Simulation summary

Q: What does DFT-PBEsol give for tetragonal Ag4PdNiSn2 (P-4m2)?
A: The cell volume V (8 atoms) is 134.2 Å³.